First-principles data

Calculations on the (213) surface plane of tetragonal Ta5Ge3 (I4/mcm) with r²SCAN yield a surface formation energy of 2.0 J/m^2.

Calculations on the (100) surface plane of orthorhombic SrO3 (Aea2) (thickness t = 17.6 Å) with MACE-MPA-0+D3(BJ) (machine-learned potential) yield a surface formation energy of 0.6 J/m^2.

With PBEsol, we obtain for the (10-10) surface plane of hexagonal TiNb2Zn6 (P6/mmm) (thickness t = 12.6 Å) a surface formation energy of 1.9 J/m^2.

With r²SCAN, we obtain for the (102) surface plane of triclinic Ti2Ta4Nb5 (P-1) a surface formation energy of 2.3 J/m^2.

Calculations on the (010) surface plane of monoclinic LiSi2N3 (Cc) with r²SCAN yield a surface formation energy of 2.0 J/m^2.

Calculations on the (100) surface plane of tetragonal Ba2Au (I4/mcm) (thickness t = 11.8 Å) with HSEsol (remark: doubtful: it includes the strain energy of another functional's geometry) yield a surface formation energy of 0.2 J/m^2.

With PBEsol, we obtain for the (11-20) surface plane of rhombohedral CsAcS2 (R3m) (thickness t = 6.6 Å) a surface formation energy of 0.6 J/m^2.

Calculations on the (11-20) surface plane of rhombohedral NaYTl2Cl6 (R-3) (thickness t = 3.8 Å) with HSE06 yield a surface formation energy of 0.3 J/m^2.

Calculations on the (011) surface plane of orthorhombic ThMoSn2 (Pnma) with r2SCAN+rVV10 yield a surface formation energy of 1.1 J/m^2.

Calculations on the (110) surface plane of tetragonal Y2Si (I4/mmm) with r²SCAN yield a surface formation energy of 1.1 J/m^2.

Calculations on the (210) surface plane of cubic CaCuBi (F-43m) with r²SCAN yield a surface formation energy of 0.8 J/m^2.

Calculations on the (310) surface plane of orthorhombic Pt2Ge3 (Pnma) with r²SCAN yield a surface formation energy of 1.1 J/m^2.

Calculations on the (111) surface of Sr2Au3As (Fmmm) with r²SCAN yield a surface formation energy of 0.6 J/m^2.

With r2SCAN+rVV10, we obtain for the (01-15) surface of CaCo2GeO6 (R-3) (no spin) a surface formation energy of 1.8 J/m^2.

With PET-MAD-S 1.6 (machine-learned potential), we obtain for the (110) surface of Sr3YZn4 (P4/mmm) (7.9 Å film) a surface formation energy of 0.7 J/m^2.

With r2SCAN+rVV10, we obtain for the (31-1) surface plane of monoclinic Ga3SbTe3 (Cm) a surface formation energy of 0.5 J/m^2.